First-principles data

β-MnB; GGA-PBEsol; total magnetic moment: 1.75 μB/formula unit
Lu7Y8WO20(O2)6 in P1; r²SCAN (remark: the magnetic order is undecided); total magnetic moment: 1.00 μB/formula unit
LiTcP in P4/nmm; GGA-PBEsol; total magnetic moment: 0.00 μB/formula unit
Sc4N3 in R-3m; r²SCAN; total magnetic moment: 0.00 μB/formula unit
Ba2MnO3 in Pnma; r2SCAN+U; total magnetic moment: 0.00 μB/formula unit
K3Ni2TaO6 in C2/m; r2SCAN+U (remark: the magnetic order is undecided); total magnetic moment: 4.00 μB/formula unit
La3MnBr3 in Pm-3m; GGA-PBE (remark: not the ground state); total magnetic moment: 1.20 μB/formula unit
Ti5W3In2 in P4/mmm; r²SCAN (remark: the magnetic order is undecided); total magnetic moment: 0.31 μB/formula unit
BaMnOsO6 in P-31c; r²SCAN (remark: another spin order may be lower); total magnetic moment: 3.81 μB/formula unit
Cs15O4Te3 in P6_3/mmc; r2SCAN+rVV10 (remark: the magnetic order is undecided); total magnetic moment: 0.94 μB/formula unit
Gd2MoO5 in P4_2/m; r²SCAN; total magnetic moment: 0.00 μB/formula unit
OsPt2 in Immm; r²SCAN; total magnetic moment: 0.00 μB/formula unit